First-principles data

1. Ta2W2Se7S (Cm, no. 8), SL with (m, n) = (1, 1): PBE+D3(BJ) crystal density 8.954 g/cm^3, mean NN distance 2.529 Å, a-axis lattice constant 25.91 Å, b 3.335 Å, c-axis length 5.788 Å, β (conventional cell) 102.9 °
2. RbNiO2 (Pmmn): r²SCAN+rVV10 crystal density 4.93 g/cm^3, energy above the lowest-energy combination of other phases 171 meV/atom, cohesive energy (E_coh) 4.06 eV atom⁻¹